First-principles data

a thermal average over PBEsol's bands (fitted to HSE06's, with spin-orbit coupling) gives ordered Mg0.5Hg0.5Te [#122] (carriers: holes) a hole conductivity effective mass (HSE06 bands) of 0.674 m_e.